Calculated properties

[r2SCAN] orthorhombic MgO2Zn (Pna2_1, no. 33): electronic permittivity = 3.38, ionic permittivity = 3.65, refractive index = 1.84, birefringence = 0.022, reflectance below the gap = 0.087, electronic polarisability = 4.99 Å³ per formula unit
[r2SCAN+rVV10] bismuth (0001)/zinc fluoride (110) (rutile structure): spacing = 2.32 Å
[r2SCAN] cubic CdH6IrLi (F-43m, no. 216): energy above hull = 0.0 meV/atom, cohesive energy = 2.92 eV/atom, density = 6.75 g/cm³, formation energy with spin-orbit coupling = -0.277 eV/atom
[r2SCAN + SOC] orthorhombic As2Li8Se (Immm, no. 71): valence spin splitting = 0.00 meV, valence spin splitting coefficient α = 0.00 eV Å, conduction spin splitting = 0.00 meV, conduction spin splitting coefficient α = 0.00 eV Å
[r2SCAN+rVV10] orthorhombic Ba2Te5UZn (Cmc2_1, no. 36): electrons per atom (filled shells, Ba 5p) = 6.0, band centre from the valence band top (filled shells, Ba 5p) = -13.31 eV, electrons per atom (filled shells, Zn 3d) = 10, band centre from the valence band top (filled shells, Zn 3d) = -7.11 eV, electrons per atom (filled shells, U 6d) = 2.5, electrons per atom (filled shells, U 5f) = 3.0
[r2SCAN] orthorhombic MnNb3 (Immm, no. 71): elastic constant (C44) = 55.0 GPa, elastic constant (C55) = 29.1 GPa, elastic constant (C66) = 45.5 GPa
[r2SCAN] tetragonal AuGaPd2 (P4/mmm, no. 123): bulk modulus = 167 GPa
[r2SCAN + SOC] triclinic C14H18CuMo4N10O13 (P-1, no. 2): orbital moments (spins along [0.90 0.42 1], Cu) = 0.021 μB, orbital moments (spins along [0.22 1 −0.63], Cu) = 0.031 μB
[r2SCAN] orthorhombic CaCuNi (Imma, no. 74): phonon-limited resistivity at 300 K = 15.0 μΩ cm
[HSE06] hexagonal lanthana (P-3m1, no. 164), v(O)–F(O) complex: transition level above valence band (+3/+2) = 3.55 eV, transition level below conduction band (+3/+2) = 1.75 eV, transition level above valence band (+2/+1) = 4.06 eV, transition level below conduction band (+2/+1) = 1.25 eV, transition level above valence band (+1/-1) = 4.83 eV, transition level below conduction band (+1/-1) = 0.48 eV
[r2SCAN] monoclinic Hf2SbZn (P2_1/m, no. 11): states at the Fermi level per eV per atom of its element (Hf 5d) = 0.74, states at the Fermi level per eV per atom of its element (Zn 3d) = 0.021, states at the Fermi level per eV per atom of its element (Sb 5s) = 0.006, states at the Fermi level per eV per atom of its element (Sb 5p) = 0.061
[r2SCAN] orthorhombic Ga2Ir (Cmcm, no. 63): wavelength (dip in reflectance) = 520 nm, reflectance (dip in reflectance) = 41 %
[HSE06] hexagonal LaRh3 (P6_3/mmc, no. 194): calculated band gap = 0.00 eV; vs experimental value: band gap = 0 eV (CeNi3 type, a metal, no gap)
[r2SCAN] cubic HNa3Po (Pm-3m, no. 221): electron density of states mass = 0.58 m_e, effective density of conduction states at 300 K = 1.1e+19 per cm³, distance to the next conduction band = 2.31 eV, hole mass = 0.72 m_e, hole density of states mass = 2.9 m_e, effective density of valence states at 300 K = 1.2e+20 per cm³
[r2SCAN] LuIrB4 (Pbam): formation energy = -0.65 eV/atom
[r2SCAN] orthorhombic Ge4Nb2Ti3 (Pnma, no. 62): states at the Fermi level = 0.28 per eV per atom
[HSE06] rhombohedral BaCl6In2Sr (R3, no. 146): calculated least direct gap = 4.15 eV, calculated band gap with spin-orbit coupling = 3.95 eV
[r2SCAN] trigonal BaO6PdRu (P312, no. 149) (remark: has imaginary modes; may be too low, without LO-TO splitting): highest phonon frequency = 677 cm-1
[r2SCAN] CuAl2-type dimolybdenum boride, v(Mo) (q = 0), molybdenum chemical potential at its upper limit (remark: Another defect let the crystal relax to a form that is 6 meV per atom lower, so the crystal may be unstable, though in a metal so small a gain may come from the sampling of k-points): unrelaxed formation energy = 3.10 eV, change of net moment = 0.0 μB
[r2SCAN+U] monoclinic CuMnO8P2 (P2_1/m, no. 11): mean on site force constant (Cu) = 355 N/m, mean on site force constant (Mn) = 292 N/m, mean on site force constant (P) = 891 N/m, mean on site force constant (O) = 339 N/m
[r2SCAN] crystalline Nb3YC4 on amorphous HfSiO4 with 7 O/nm² between them (remark: a learned potential made the glass): work function of the parted electrode = 4.247 eV
[r2SCAN+rVV10] hexagonal MgSe2Sn (P6_3mc, no. 186), uniaxially strained by -0.8% along [1-100]: mean transverse strain = 0.284 %
[r2SCAN] Tm2Cu(SO4)2(TeO3)2 (P-1): formation energy = -2.00 eV/atom
[r2SCAN] hexagonal C5HfMo4 (P6_3/mmc, no. 194): shear modulus = 230 GPa, Young's modulus = 562 GPa